Simulation summary

Calculations on corundum-type In2O3 [R-3c] with DFT-r2SCAN yield a unit cell volume (hexagonal axes, 30 atoms) of 384.8 Å³.

With r²SCAN+rVV10, we obtain for Te5O12F6 [P-3] a unit cell volume of 275.5 Å³ and a number of atoms in the cell of 23.